Formula & Space group & System & Functional & Result \\
\hline
rhombohedral Nb2MnGa3 & #166 & - & r²SCAN & mean Bader charge (Nb) 0.67 e; mean Bader charge (Mn) 0.05 e; mean Bader charge (Ga) -0.46 e \\
C16H11NO2 & P-1 & - & r2SCAN+rVV10 & energy above hull 186 meV/atom; cohesive energy 5.44 eV/atom; density 1.48 g/cm³ \\
triclinic Ca3Cr3(PO4)4 & #2 & - & HSE06 & calculated band gap 4.54 eV \\
monoclinic Ba2YS3 & #12 & - & HSE06 & calculated band gap 0.00 eV \\
tetragonal Fe3Co5 & #107 & - & r²SCAN & magnetisation 2.32 T; spin polarisation at Fermi level -62 % \\
rhombohedral CdZn3Se3Te & #160 & - & PBE0 & calculated band gap 2.22 eV \\
monoclinic BaSr2F7 & #12 & - & r²SCAN & field gradient Vzz (Ba) -1.90 ×10²¹ V/m²; field gradient's asymmetry (Ba) 0.17; quadrupole coupling size (Ba) 10.8 MHz; highest NQR line (Ba) 5.44 MHz; field gradient Vzz (Sr) 3.15 ×10²¹ V/m²; field gradient's asymmetry (Sr) 0.13 \\
tetragonal CdSnMg2Te4 & #82 & - & AM05 & formation energy -0.45 eV per atom \\
tetragonal AgZn2AlTe4 & #121 & Al_Zn center, in the growth limit that most favours this defect & r2SCAN+rVV10 with HSE06 band edges & formation energy with Fermi level in mid gap 0.54 eV \\
cubic Fe13Ge3 & #221 & W_Fe center (site 2 of 4), site fraction 1/26 & BEEF-vdW & density of states within about 0.4 eV of the Fermi level 0.862 states/eV per atom; spin polarisation near the Fermi level -28.53 %; net spin moment of the cell 51.39 μB; largest spin moment on one atom 2.631 μB \\
monoclinic Ba3Mn3O7 & #9 & - & r²SCAN & largest altermagnetic splitting 0.15 eV; mean altermagnetic splitting 0.032 eV; lead of the best altermagnetic order over the best other 14.4 meV per magnetic atom \\
EuZnAsH & P3m1 & - & r²SCAN & energy above hull 0.0 meV/atom; cohesive energy 3.07 eV/atom; density 6.94 g/cm³ \\